DFT results

## K2TeCl4 [I4/mmm]
r²SCAN results
cell volume: 437.6 Å³
number of atoms in the cell: 14

## OsTe2 [Pa-3]
r2SCAN+rVV10 results
unit cell volume (12 atoms): 264.5 Å³

## tetragonal Au2 Ba1 Si2 [I4/mmm]
r²SCAN results
unit cell volume (10 atoms): 212.8 Å³

## cubic As4 Bi3 Sb1 [Pm-3m]
r2SCAN+rVV10 results
unit cell volume (Z = 1): 207.4 Å³

## trigonal As2 Co1 Ni1 [P-3m1]
GGA-PBEsol results
unit cell volume: 55.04 Å³
number of formula units Z: 1
volume per atom: 13.76 Å³

## trigonal Hg1 Pb4 S6 Sn1 [P-3m1]
r2SCAN+rVV10 results
unit cell volume: 298.2 Å³
number of atoms in the cell: 12

## tetragonal Cd1 Te3 Tl4 [I4/mcm]
r²SCAN results
volume of the unit cell (32 atoms): 1007 Å³
volume per atom: 31.46 Å³

## monoclinic As1 Ga1 In5 Sb5 [Cm]
r²SCAN results
cell volume V: 792.0 Å³
number of atoms in the cell: 24

## tetragonal Ag5 Zr1 [P4/mmm]
vdW-DF2 results
volume of the unit cell: 123.8 Å³
number of formula units Z: 1

## orthorhombic Ge1 Se3 [Pna21]
r2SCAN+rVV10 results
cell volume (16 atoms): 440.0 Å³
volume per atom: 27.50 Å³

## NaLiRa2Ag2As4 [C222]
HSE results
volume of the unit cell (20 atoms): 491.4 Å³
volume per atom: 24.57 Å³

## cubic Al1 Ca2 O6 Ta1 [Fm-3m]
HSE results
conventional cell volume (40 atoms): 451.3 Å³
volume per atom: 11.28 Å³

## monoclinic K6 O7 Si2 [P21/c]
r²SCAN results
conventional cell volume: 508.5 Å³
number of atoms in the cell: 30

## WC [Pm-3m]
r²SCAN results
cell volume (Z = 3): 74.28 Å³

## orthorhombic Cd5 S4 Te2 Zn1 [Pmm2]
r²SCAN results
unit-cell volume: 328.3 Å³
number of atoms in the cell: 12
volume per atom: 27.35 Å³

## orthorhombic Ba2 Bi2 Ga1 P2 [Cccm]
r2SCAN+rVV10 results
cell volume: 864.6 Å³
number of atoms in the cell: 28
volume per atom: 30.88 Å³

## monoclinic Be2 Co2 Sm1 [C2/m]
r²SCAN results
volume of the conventional unit cell: 137.9 Å³
number of formula units Z: 2

## trigonal Cl9 Cs3 Li2 Pu1 [P-3m1]
r2SCAN+U results
unit-cell volume: 448.5 Å³
number of formula units Z: 1

## cubic As1 Ba1 Ce1 Na1 O6 [F-43m]
GGA-PBEsol results
unit-cell volume (40 atoms): 540.7 Å³

## tetragonal Ca1 Cd1 F4 [P4/mmm]
WC results
unit-cell volume (Z = 1): 79.26 Å³

## orthorhombic cobalt manganite (CoMn2O4) [Fddd]
r2SCAN+U results
cell volume: 610.4 Å³
number of atoms in the cell: 56

## tetragonal Au4 Mn1 Nb5 [P4/mmm]
HSE results
unit cell volume (Z = 1): 167.5 Å³

## SnGe3 [P-4m2]
TPSS results
unit cell volume: 106.6 Å³
number of atoms in the cell: 4

## cubic Ba4 Bi4 Ti1 [P-43n]
r2SCAN+rVV10 results
unit cell volume (Z = 8): 3017 Å³

## hexagonal copper monosulfide
rev-vdW-DF2 results
volume of the conventional unit cell (12 atoms): 203.4 Å³

## rhombohedral magnesium germanium arsenide (MgGeAs2) [R-3m]
r²SCAN results
cell volume V (hexagonal axes): 238.7 Å³
number of formula units Z: 3
volume per atom: 19.90 Å³

## hexagonal Cs1 F1 Ge1 O3 Pb1 [P-6m2]
r2SCAN-L results
conventional cell volume (Z = 1): 148.1 Å³
volume per atom: 21.16 Å³

## rhombohedral Hf3 N6 V2 [R-3m]
GGA-PBEsol results
unit cell volume (hexagonal axes, 33 atoms): 366.3 Å³

## monoclinic Hf4 S1 Se3 [C2]
Hartree-Fock results
unit cell volume: 323.2 Å³
number of atoms in the cell: 16

## tetragonal Al4 Cu1 Fe3 [I4/mmm]
GGA-PBEsol results
cell volume V: 188.2 Å³
number of atoms in the cell: 16

## tetragonal Ag20 Bi3 F32 Rh1 [I-42m]
r²SCAN results
volume of the conventional unit cell: 1630 Å³
number of atoms in the cell: 112
volume per atom: 14.55 Å³

## orthorhombic Ag1 Au2 Bi3 In2 [C222]
GGA-PBEsol results
unit cell volume: 376.8 Å³
number of atoms in the cell: 16